Crystal; Functional; Remark; Result
Pnnm CaCl2(110) on Pm-3m BaSnO3(110), fit 3; r2SCAN+rVV10; -; "work of separation 1.01 J/m²; shortest distance across 2.25 Å; interface dipole 1.26 eV"
Fm-3m ZrO2(110) on I-42d CuGaS2(110); r2SCAN+rVV10; -; "work of separation 1.52 J/m²; shortest distance across 1.87 Å; interface dipole -2.10 eV"
hexagonal neodymium(0001)/trigonal hafnium disulfide (0001) interface; r2SCAN+rVV10; this method failed a lab check: work of separation; work of separation 2.41 J/m²
Fddd TiSi2(001) on P63/mmc Hf(0001); r2SCAN+rVV10; -; "work of separation 4.03 J/m²; shortest distance across 2.54 Å; contact potential -0.98 eV"